Crystal; Space group; Method; Electrical conductivity per relaxation time σ/τ of the undoped material at room temperature [×10¹⁸ per Ω m s]; Electrical conductivity per relaxation time σ/τ of the undoped material at 600 K [×10¹⁸ per Ω m s]; Electrical conductivity per relaxation time σ/τ of the undoped material at 900 K [×10¹⁸ per Ω m s]
AgAuTe4; P2/c, No. 13; HSE06 + SOC; 0.43; 2.1; 5.3